Simulation summary

Calculations on Ba2BiAs2 [Immm] with r2SCAN+rVV10 yield an avg. Bader charge (Ba) of 1.26 e, an avg. Bader charge (Bi) of -0.40 e and an avg. Bader charge (As) of -1.06 e.

Calculations on Au4BrCl3 [Cmm2] with r2SCAN+rVV10 yield an avg. Bader charge (Au) of 0.30 e, an avg. Bader charge (Br) of -0.19 e and an avg. Bader charge (Cl) of -0.34 e.

With r²SCAN, we obtain for ScZr4Pt5Sn5 [R3m] an avg. Bader charge (Sc) of 1.67 e, an avg. Bader charge (Zr) of 1.76 e, an avg. Bader charge (Pt) of -1.89 e and an avg. Bader charge (Sn) of 0.15 e.

With r2SCAN+U, we obtain for NiFeF4 [Pnc2] an avg. Bader charge (Ni) of 1.51 e, an avg. Bader charge (Fe) of 1.61 e and an avg. Bader charge (F) of -0.78 e.

Calculations on C14H12ClNO [Pc] with r2SCAN+rVV10 yield an avg. Bader charge (C) of 0.11 e, an avg. Bader charge (H) of 0.11 e, an avg. Bader charge (O) of -1.21 e, an avg. Bader charge (N) of -1.34 e and an avg. Bader charge (Cl) of -0.27 e.

With r2SCAN+rVV10, we obtain for YAlC [Cmcm] an avg. Bader charge (Y) of 1.72 e, an avg. Bader charge (Al) of 0.88 e and an avg. Bader charge (C) of -2.60 e.

With r2SCAN+rVV10, we obtain for C11H15N5S [P-1] an avg. Bader charge (C) of 0.45 e, an avg. Bader charge (H) of 0.12 e, an avg. Bader charge (N) of -1.36 e and an avg. Bader charge (S) of -0.02 e.

Calculations on Rb2Ba(SeO3)2 [R-3m] with r2SCAN+rVV10 yield an avg. Bader charge (Rb) of 0.88 e, an avg. Bader charge (Ba) of 1.66 e, an avg. Bader charge (Se) of 1.99 e and an avg. Bader charge (O) of -1.23 e.

With r²SCAN, we obtain for ScHf4N4 [I4/m] an avg. Bader charge (Sc) of 1.47 e, an avg. Bader charge (Hf) of 1.66 e and an avg. Bader charge (N) of -2.03 e.

Calculations on Mn2As3 [C2/m] with r²SCAN yield an avg. Bader charge (Mn) of 0.86 e and an avg. Bader charge (As) of -0.57 e.

Calculations on La2AgAl5 [Cmcm] with r²SCAN yield an avg. Bader charge (La) of 1.33 e, an avg. Bader charge (Ag) of -1.57 e and an avg. Bader charge (Al) of -0.22 e.

Calculations on SrNiIr2Ga4 [R-3m] with r²SCAN yield an avg. Bader charge (Sr) of 1.36 e, an avg. Bader charge (Ni) of -0.04 e, an avg. Bader charge (Ir) of -1.37 e and an avg. Bader charge (Ga) of 0.35 e.

With r²SCAN, we obtain for VMoCr14 [Cmmm] an avg. Bader charge (V) of 0.54 e, an avg. Bader charge (Mo) of -0.55 e and an avg. Bader charge (Cr) of 0.00 e.

Calculations on TaVSe3 [C2/m] with r2SCAN+rVV10 yield an avg. Bader charge (Ta) of 1.36 e, an avg. Bader charge (V) of 1.12 e and an avg. Bader charge (Se) of -0.83 e.

Calculations on RbAg2NbCl8 [P-1] with r2SCAN+rVV10 yield an avg. Bader charge (Rb) of 0.89 e, an avg. Bader charge (Ag) of 0.62 e, an avg. Bader charge (Nb) of 2.42 e and an avg. Bader charge (Cl) of -0.57 e.

With r2SCAN+rVV10, we obtain for Pt2AsTe [R3m] an avg. Bader charge (Pt) of -0.37 e, an avg. Bader charge (As) of 0.32 e and an avg. Bader charge (Te) of 0.42 e.